Simulation summary

Crystal	Symmetry	Method	Result
Cs2RbCrF6	Fm-3m	HSEsol	volume of the unit cell (Z = 4) 751.2 Å³
FeIn	Cmmm	DFT (PBEsol)	volume of the unit cell (12 atoms) 209.4 Å³
ordered Mg0.5Zn0.5O	#123	SevenNet-0 (machine-learned potential)	volume of the unit cell (4 atoms) 39.71 Å³
Mo2SSe2Te	R3m	MACE-MPA-0+D3(BJ) (machine-learned potential)	volume of the unit cell (hexagonal axes, 18 atoms) 363.2 Å³; volume per atom 20.18 Å³
ErVO4	#141	PBE+U	volume of the unit cell (Z = 4) 323.0 Å³
Pd3Cu2Au3	#38	PET-OMAD-S (machine-learned potential)	volume of the unit cell 235.2 Å³; number of formula units Z 2; volume per atom 14.70 Å³
Sb2TeSeS	C2/m	PBEsol+D3(BJ)	volume of the unit cell 516.7 Å³; number of formula units Z 4; volume per atom 25.83 Å³
BaAgCuSiSe4	#82	r2SCAN meta-GGA	volume of the unit cell (16 atoms) 400.6 Å³
NpTiO5	#17	r2SCAN+rVV10	volume of the unit cell 183.0 Å³; number of formula units Z 2
Cs6AgAuO2	#187	DFT (PBEsol)	volume of the unit cell 370.1 Å³; number of formula units Z 1
RbFe3Te3	P21/m	r2SCAN meta-GGA	volume of the unit cell 367.4 Å³; number of formula units Z 2
InGaSTe2	#9	DFT (PBEsol)	volume of the unit cell 607.4 Å³; number of formula units Z 4; volume per atom 30.37 Å³
Rb2Sn2Ge2O7	#164	r2SCAN meta-GGA	volume of the unit cell 233.9 Å³; number of atoms in the cell 13
Cs2SnBrClI4	#107	r2SCAN meta-GGA	volume of the unit cell 769.1 Å³; number of formula units Z 2
Na10H(CH3)(CN2)4	P-1	r2SCAN+rVV10	volume of the unit cell (54 atoms) 652.3 Å³
ScZr3S	#221	MACE-MPA-0 (machine-learned potential)	volume of the unit cell 117.5 Å³; number of formula units Z 1
Y2HfO5	#15	r2SCAN meta-GGA	volume of the unit cell (32 atoms) 435.5 Å³
MgTi2Mo	P4/mmm	optB88-vdW	volume of the unit cell (Z = 1) 70.29 Å³
CdBr2	R-3m	HSE06+D3(BJ)	volume of the unit cell (hexagonal axes, Z = 6) 503.9 Å³
RbWN2F	#123	DFT (PBE)	volume of the unit cell 70.12 Å³; number of atoms in the cell 5; volume per atom 14.02 Å³
FeB-type YPt	-	MACE-MPA-0 (machine-learned potential)	volume of the unit cell (8 atoms) 179.6 Å³
BiRuO4	#5	r2SCAN+rVV10	volume of the unit cell (36 atoms) 473.0 Å³
kesterite-type Cu2ZnSnSe4	-	PET-OMat-S (machine-learned potential)	volume of the unit cell 382.2 Å³; number of atoms in the cell 16
Ni2PdIn3	Cmmm	rSCAN	volume of the unit cell (12 atoms) 217.9 Å³